Compound	Symmetry	Case	Functional	Remark	Result
Fe3Ir3Si2	No. 160	-	r2SCAN meta-GGA	-	plasma frequency 4.09 eV; rms Fermi velocity 4.02 ×10⁵ m/s; resistivity times mean free path 17.0 ×10⁻¹⁶ Ω m²; lowest plasma frequency 3.43 eV; highest plasma frequency 4.39 eV; resistivity times mean free path along best axis 14.8 ×10⁻¹⁶ Ω m²
ZrTe2(0001) on top of Ni3N(0001)	-	-	r2SCAN+rVV10	-	work of separation 1.54 J/m²; shortest distance across 2.41 Å; contact potential -0.29 eV
amorphous Si66Ca34 oxynitride with 7% N	-	-	r2SCAN+rVV10	a learned potential made the glass	harmonic heat capacity (500 K) 0.921 J/(g K); harmonic heat capacity (600 K) 0.973 J/(g K)
F8Pb2U	No. 139	-	r2SCAN+U	-	net moment 0.18 μB/atom
C9H4Cl6O4	No. 4	-	r2SCAN+rVV10	-	energy of formation -0.43 eV/atom
BaInNi2Sn	No. 129	-	r2SCAN meta-GGA	-	absorption of a small sphere in water (400 to 700 nm) 27 μm²/μm³; absorption of a small sphere in water (700 to 1350 nm) 6.5 μm²/μm³
CTe2	Pa-3	at 1.5 GPa	PET-OMat-S+D3(BJ) (machine-learned potential)	-	lowest optical phonon at the zone centre (negative if imaginary) 14.46 cm⁻¹
Be2Si2AsP3	C2	-	r2SCAN meta-GGA	-	volume 17.2 Å³/atom
Y2Sc4InN7	C2/m	neutral Y vacancy, 42-atom cell, from the pure elements	HSE06 hybrid DFT	doubtful: it includes the strain energy of another functional's geometry	defect formation energy 10.83 eV
AlAs2B	No. 115	ε_biax = -0.5% in the (001) plane	PET-OMAD-S+D3(BJ) (machine-learned potential)	-	energy relative to the unstrained cell 0.412 meV/atom; mean in-plane stress, positive in tension -0.753 GPa
Rb2PtCl6(110)/TmN(100)	-	-	r2SCAN+rVV10 with HSE06 band edges	4f levels left out	valence offset (film less substrate) -2.33 eV; conduction offset (film less substrate) -0.247 eV
Ba5Mo2O10	Cc	neutral Ba vacancy, site 4a at 0.01 0.32 0.88, Ba-rich	r2SCAN+U	-	change of net moment 0.0 μB
O8SnTiZr2	No. 3	-	r2SCAN meta-GGA	-	elastic constant (C46) -2.7 GPa
La6N5	C2/m	-	r2SCAN meta-GGA	-	mean Bader charge (La) 1.56 e; mean Bader charge (N) -1.83 e
Li5PS	No. 123	-	r2SCAN meta-GGA	-	calculated widest gap near the Fermi level 1.850 eV; calculated gap between filled and empty levels 1.850 eV
4H-SiC	P63mc	Cu on C's site, site 2a at 0 0 0.19	r2SCAN with HSE06 band edges	further charges may be stable	transition level above valence band (+3/+2) 1.23 eV; transition level below conduction band (+3/+2) 1.91 eV; transition level above valence band (+2/+1) 1.35 eV; transition level below conduction band (+2/+1) 1.79 eV; transition level above valence band (+1/0) 1.87 eV; transition level below conduction band (+1/0) 1.27 eV